Calculated properties

1. AgCrSe2 (R3m): PBE mass per unit volume 6.16 g/cc, decomposition energy (negative if stable) 22 meV/atom, atomization energy per atom 3.33 eV atom⁻¹